Simulation summary

* TeSe (Pmmn): r2SCAN+rVV10 density of states at the Fermi energy 0.15 per eV per atom
* ScMgZnAl (Pmmm): r2SCAN density of states at the Fermi energy 0.34 per eV per atom
* RhIr4 (R-3m): r2SCAN density of states at the Fermi energy 1.01 per eV per atom
* Sr6Bi2NS (Fm-3m): r2SCAN+rVV10 density of states at the Fermi energy 0.30 per eV per atom
* Ca2Ni2RhGe2 (Pmma): r2SCAN density of states at the Fermi energy 0.49 per eV per atom
* LiPb2SbS4 (Imma): r2SCAN density of states at the Fermi energy 0.003 per eV per atom
* Ca2Au3Zn4Ge (P-4m2): r2SCAN density of states at the Fermi energy 0.37 per eV per atom
* CsYbAlTe3 (Cmcm): r2SCAN+rVV10 density of states at the Fermi energy 0.43 per eV per atom
* Pt5Ag7 (Pm): r2SCAN density of states at the Fermi energy 0.40 per eV per atom
* La2RhIrAs2O2 (P-4m2): r2SCAN density of states at the Fermi energy 0.38 per eV per atom
* Sr2AgBi2 (C2/m): r2SCAN+rVV10 density of states at the Fermi energy 0.14 per eV per atom
* Sr2CoCuSn4 (Amm2): r2SCAN density of states at the Fermi energy 0.40 per eV per atom
* EuPtSi (P213): r2SCAN density of states at the Fermi energy 0.50 per eV per atom
* SrRh12B6 (R-3m): r2SCAN density of states at the Fermi energy 0.77 per eV per atom
* NaGaPo2 (I4/mcm): r2SCAN+rVV10 density of states at the Fermi energy 0.011 per eV per atom
* Sc11Rh4Al9 (Cmmm): r2SCAN density of states at the Fermi energy 0.47 per eV per atom
* Ti3TaGa2C2 (P3m1): r2SCAN density of states at the Fermi energy 0.37 per eV per atom
* NbRh3Al2 (P4/mmm): r2SCAN density of states at the Fermi energy 0.31 per eV per atom
* LaMgPdGa2 (Imm2): r2SCAN density of states at the Fermi energy 0.45 per eV per atom
* Nb3WSe8 (Cm): r2SCAN+rVV10 density of states at the Fermi energy 0.20 per eV per atom
* ScZrTi (Cmcm): r2SCAN density of states at the Fermi energy 1.03 per eV per atom
* Sr5Ca5Mg2 (C2/m): r2SCAN density of states at the Fermi energy 1.15 per eV per atom
* Mg3RuRh2Ga3 (P-62m): r2SCAN density of states at the Fermi energy 0.37 per eV per atom
* PrCd (Pm-3m): r2SCAN density of states at the Fermi energy 0.88 per eV per atom